At the r2SCAN+SOC level, InPt$_6$Rh$_5$ (Cmmm) shows a BH_max limit of 23 kJ/m³ and a magnetization due to electron spin of 0.34 T.